Simulation summary

Formula & Functional & Result \\
\hline
La-first Y$_3$Si$_5$/Si interface with 1/3 Ga in plane 1 and a doping concentration of 2.5 × 10²⁰ cm⁻³ & PBEsol interface lineup with HSE06 bulk band edges including spin-orbit coupling & n-type Schottky barrier height 0.478 eV \\
Zr$_3$Si$_5$/Si (3/3 Al in plane 1, doping 3 × 10²⁰ cm⁻³) & PBEsol interface lineup with HSE06 bulk band edges including spin-orbit coupling & n-type Schottky barrier height 0.542 eV \\
CoSi$_2$–Si junction (type B, doping density N = 1 × 10²⁰ cm⁻³) & PBE & n-type Schottky barrier height 0.385 eV; work per unit area to separate the interface into two free surfaces 2.79 J m⁻²; penetration of E$_F$ into the bands of the slab 0.00 eV; log₁₀ of the contact resistivity for p-type doping -8.44 Ω cm² \\